amorphous Sb23Se39Te38
functional: r²SCAN+rVV10
remark: a learned potential made the glass; this method failed its lab check; its conductivities tend to be low
Allen–Feldman κ at 100 K: 0.140 W/mK
Allen–Feldman κ at 150 K: 0.146 W/mK
Allen–Feldman κ at 200 K: 0.148 W/mK
Allen–Feldman κ at 250 K: 0.149 W/mK
Allen–Feldman κ at 400 K: 0.151 W/mK
Allen–Feldman κ at 500 K: 0.151 W/mK

amorphous Ga0.1Ge0.3Se0.6
functional: r²SCAN+rVV10
remark: a learned potential made the glass; this method failed its lab check; its conductivities tend to be low
Allen–Feldman κ at 100 K: 0.164 W/mK
Allen–Feldman κ at 150 K: 0.177 W/mK
Allen–Feldman κ at 200 K: 0.183 W/mK
Allen–Feldman κ at 250 K: 0.186 W/mK
Allen–Feldman κ at 400 K: 0.189 W/mK
Allen–Feldman κ at 500 K: 0.190 W/mK

amorphous HfO2-Al2O3-Nb2O5-ZrO2 (13.4 mol% ZrO2, 11.6 mol% Al2O3 and 10.4 mol% Nb2O5, balance HfO2)
functional: r²SCAN+rVV10
remark: a learned potential made the glass; this method failed its lab check; its conductivities tend to be low
Allen–Feldman κ at 100 K: 0.395 W/mK
Allen–Feldman κ at 150 K: 0.562 W/mK
Allen–Feldman κ at 200 K: 0.691 W/mK
Allen–Feldman κ at 250 K: 0.786 W/mK
Allen–Feldman κ at 400 K: 0.946 W/mK
Allen–Feldman κ at 500 K: 0.997 W/mK

amorphous Si0.6Al0.32Zr0.08OxNy (N/(N+O) = 0.51)
functional: r²SCAN+rVV10
remark: a learned potential made the glass; this method failed its lab check; its conductivities tend to be low
Allen–Feldman κ at 100 K: 0.460 W/mK
Allen–Feldman κ at 150 K: 0.719 W/mK
Allen–Feldman κ at 200 K: 0.916 W/mK
Allen–Feldman κ at 250 K: 1.06 W/mK
Allen–Feldman κ at 400 K: 1.32 W/mK
Allen–Feldman κ at 500 K: 1.41 W/mK

amorphous Sb23Te77
functional: r²SCAN+rVV10
remark: a learned potential made the glass; this method failed its lab check; its conductivities tend to be low
Allen–Feldman κ at 600 K: 0.162 W/mK

amorphous C0.6B0.18N0.17H0.05 (2.467 g/cc)
functional: r²SCAN+rVV10
remark: a learned potential made the glass; this method failed its lab check; its conductivities tend to be low
Allen–Feldman κ at 600 K: 2.65 W/mK

amorphous Si0.3B0.15N0.55 (2.854 g/cc)
functional: r²SCAN+rVV10
remark: a learned potential made the glass; this method failed its lab check; its conductivities tend to be low
Allen–Feldman κ at 600 K: 1.85 W/mK

amorphous Ge39P5Te56
functional: r²SCAN+rVV10
remark: a learned potential made the glass; this method failed its lab check; its conductivities tend to be low
Allen–Feldman κ at 600 K: 0.153 W/mK

amorphous In2O3-Ga2O3-ZnO-SiO2 (26.6 mol% ZnO, 17.2 mol% SiO2 and 13.3 mol% Ga2O3, balance In2O3)
functional: r²SCAN+rVV10
remark: a learned potential made the glass; this method failed its lab check; its conductivities tend to be low
Allen–Feldman κ at 600 K: 0.816 W/mK

amorphous Al61Si26Ta13 oxide
functional: r²SCAN+rVV10
remark: a learned potential made the glass; this method failed its lab check; its conductivities tend to be low
Allen–Feldman κ at 100 K: 0.408 W/mK
Allen–Feldman κ at 150 K: 0.623 W/mK
Allen–Feldman κ at 200 K: 0.785 W/mK
Allen–Feldman κ at 250 K: 0.906 W/mK
Allen–Feldman κ at 400 K: 1.11 W/mK
Allen–Feldman κ at 500 K: 1.18 W/mK

amorphous ZrO2-Bi2O3-TiO2 (23.5 mol% TiO2 and 17.6 mol% Bi2O3, balance ZrO2)
functional: r²SCAN+rVV10
remark: a learned potential made the glass; this method failed its lab check; its conductivities tend to be low
Allen–Feldman κ at 100 K: 0.366 W/mK
Allen–Feldman κ at 150 K: 0.518 W/mK
Allen–Feldman κ at 200 K: 0.630 W/mK
Allen–Feldman κ at 250 K: 0.709 W/mK
Allen–Feldman κ at 400 K: 0.834 W/mK
Allen–Feldman κ at 500 K: 0.872 W/mK

amorphous C53N14O7Si26 (2.955 g/cc)
functional: r²SCAN+rVV10
remark: a learned potential made the glass; this method failed its lab check; its conductivities tend to be low
Allen–Feldman κ at 100 K: 0.443 W/mK
Allen–Feldman κ at 150 K: 0.741 W/mK
Allen–Feldman κ at 200 K: 0.983 W/mK
Allen–Feldman κ at 250 K: 1.17 W/mK
Allen–Feldman κ at 400 K: 1.49 W/mK
Allen–Feldman κ at 500 K: 1.61 W/mK

amorphous Hf0.87Zr0.13OxNy (N/(N+O) = 0.06)
functional: r²SCAN+rVV10
remark: a learned potential made the glass; this method failed its lab check; its conductivities tend to be low
Allen–Feldman κ at 100 K: 0.406 W/mK
Allen–Feldman κ at 150 K: 0.562 W/mK
Allen–Feldman κ at 200 K: 0.683 W/mK
Allen–Feldman κ at 250 K: 0.772 W/mK
Allen–Feldman κ at 400 K: 0.917 W/mK
Allen–Feldman κ at 500 K: 0.962 W/mK

amorphous Sb27Se73
functional: r²SCAN+rVV10
remark: this method failed its lab check; its conductivities tend to be low
Allen–Feldman κ at 100 K: 0.140 W/mK
Allen–Feldman κ at 150 K: 0.148 W/mK
Allen–Feldman κ at 200 K: 0.151 W/mK
Allen–Feldman κ at 250 K: 0.153 W/mK
Allen–Feldman κ at 400 K: 0.154 W/mK
Allen–Feldman κ at 500 K: 0.155 W/mK

amorphous As39S6Se55
functional: r²SCAN+rVV10
remark: a learned potential made the glass; this method failed its lab check; its conductivities tend to be low
Allen–Feldman κ at 100 K: 0.138 W/mK
Allen–Feldman κ at 150 K: 0.147 W/mK
Allen–Feldman κ at 200 K: 0.151 W/mK
Allen–Feldman κ at 250 K: 0.154 W/mK
Allen–Feldman κ at 400 K: 0.156 W/mK
Allen–Feldman κ at 500 K: 0.157 W/mK

Ga–In–Zn–O glass (23 at.% Ga, 9.6 at.% In, 9.2 at.% Zn and 58.2 at.% O)
functional: r²SCAN+rVV10
remark: a learned potential made the glass; this method failed its lab check; its conductivities tend to be low
Allen–Feldman κ at 600 K: 0.897 W/mK